CaY₃In₂ [Pmma] was studied in r2SCAN meta-GGA, where its Fermi-level DOS projected onto Ca 3d orbitals (per eV per Ca atom) equals 0.12, its Fermi-level DOS projected onto Y 4d orbitals (per eV per Y atom) equals 0.71, its Fermi-level DOS projected onto In 5s orbitals (per eV per In atom) equals 0.005 and its Fermi-level DOS projected onto In 5p orbitals (per eV per In atom) equals 0.14. TiCr₂Co₉ [R3m] was studied in r2SCAN meta-GGA, where its Fermi-level DOS projected onto Ti 3d orbitals (per eV per Ti atom) equals 0.39, its Fermi-level DOS projected onto Cr 3d orbitals (per eV per Cr atom) equals 0.47 and its Fermi-level DOS projected onto Co 3d orbitals (per eV per Co atom) equals 0.80. Within r²SCAN+rVV10, Y₄AlTe₃ [Cmmm] is found to have a Fermi-level DOS projected onto Y 4d orbitals (per eV per Y atom) of 0.64, a Fermi-level DOS projected onto Al 3p orbitals (per eV per Al atom) of 0.43, a Fermi-level DOS projected onto Te 5s orbitals (per eV per Te atom) of 0.004 and a Fermi-level DOS projected onto Te 5p orbitals (per eV per Te atom) of 0.078. Within r2SCAN meta-GGA, CaSc2Au4In [R-3m] is found to have a Fermi-level DOS projected onto Ca 3d orbitals (per eV per Ca atom) of 0.20, a Fermi-level DOS projected onto Sc 3d orbitals (per eV per Sc atom) of 0.73, a Fermi-level DOS projected onto Au 5d orbitals (per eV per Au atom) of 0.059, a Fermi-level DOS projected onto In 5s orbitals (per eV per In atom) of 0.024 and a Fermi-level DOS projected onto In 5p orbitals (per eV per In atom) of 0.36. Within r2SCAN meta-GGA, LaNiPdSb2 [P4/nmm] is found to have a Fermi-level DOS projected onto La 5d orbitals (per eV per La atom) of 0.53, a Fermi-level DOS projected onto La 4f orbitals (per eV per La atom) of 0.090, a Fermi-level DOS projected onto Ni 3d orbitals (per eV per Ni atom) of 0.58, a Fermi-level DOS projected onto Pd 4d orbitals (per eV per Pd atom) of 0.22, a Fermi-level DOS projected onto Sb 5s orbitals (per eV per Sb atom) of 0.035 and a Fermi-level DOS projected onto Sb 5p orbitals (per eV per Sb atom) of 0.31. Hf₂MoFe₃ [R3̄m] was studied in r2SCAN meta-GGA, where its Fermi-level DOS projected onto Hf 5d orbitals (per eV per Hf atom) equals 0.70, its Fermi-level DOS projected onto Mo 4d orbitals (per eV per Mo atom) equals 0.56 and its Fermi-level DOS projected onto Fe 3d orbitals (per eV per Fe atom) equals 0.49. Within r2SCAN meta-GGA, ScRh₄CuGa₂ [P4/mmm] is found to have a Fermi-level DOS projected onto Sc 3d orbitals (per eV per Sc atom) of 0.17, a Fermi-level DOS projected onto Rh 4d orbitals (per eV per Rh atom) of 0.51, a Fermi-level DOS projected onto Cu 3d orbitals (per eV per Cu atom) of 0.27, a Fermi-level DOS projected onto Ga 4s orbitals (per eV per Ga atom) of 0.018 and a Fermi-level DOS projected onto Ga 4p orbitals (per eV per Ga atom) of 0.14. Pt₂PdSb [P4/mmm] was studied in r2SCAN meta-GGA, where its Fermi-level DOS projected onto Pt 5d orbitals (per eV per Pt atom) equals 0.68, its Fermi-level DOS projected onto Pd 4d orbitals (per eV per Pd atom) equals 0.94, its Fermi-level DOS projected onto Sb 5s orbitals (per eV per Sb atom) equals 0.11 and its Fermi-level DOS projected onto Sb 5p orbitals (per eV per Sb atom) equals 0.85. Within r2SCAN meta-GGA, Y6SnAs3S2 [C2/m] is found to have a Fermi-level DOS projected onto Y 4d orbitals (per eV per Y atom) of 0.33, a Fermi-level DOS projected onto Sn 5s orbitals (per eV per Sn atom) of 0.002, a Fermi-level DOS projected onto Sn 5p orbitals (per eV per Sn atom) of 0.33, a Fermi-level DOS projected onto As 4s orbitals (per eV per As atom) of 0.002, a Fermi-level DOS projected onto As 4p orbitals (per eV per As atom) of 0.076 and a Fermi-level DOS projected onto S 3p orbitals (per eV per S atom) of 0.043. Within r2SCAN meta-GGA, V₃Fe₂ [P4/mmm] is found to have a Fermi-level DOS projected onto V 3d orbitals (per eV per V atom) of 0.87 and a Fermi-level DOS projected onto Fe 3d orbitals (per eV per Fe atom) of 0.40. Y₂Pt₃Ga₉ [C2/c] was studied in r2SCAN meta-GGA, where its Fermi-level DOS projected onto Y 4d orbitals (per eV per Y atom) equals 0.75, its Fermi-level DOS projected onto Pt 5d orbitals (per eV per Pt atom) equals 0.40, its Fermi-level DOS projected onto Ga 4s orbitals (per eV per Ga atom) equals 0.16 and its Fermi-level DOS projected onto Ga 4p orbitals (per eV per Ga atom) equals 0.18.